First-principles data

stannite-type Cu2MnGeTe4
functional: r²SCAN+rVV10
ΔEf: -0.2 eV atom⁻¹

Te2SO7 (Pmn21), C on O's site, site 2a at 0 0.36 0.22, in the growth that favours it most
functional: r²SCAN+rVV10 with HSE06 band edges
remark: The perfect crystal gains by a distortion that a defect or a carrier set off in another calculation, so it is probably unstable at 0 K, and these numbers are for the undistorted form
E_form (EF at midgap): 4.32 eV

TiSn (P63/mmc, #194)
functional: DFT (r2SCAN)
volume per atom: 27 Å^3/atom

MnH2Br6 (C2/c, #15)
functional: r²SCAN+U+rVV10
mean-field critical temperature: 36 K
TCW: 36 K
magnon energy bandwidth: 9.7 meV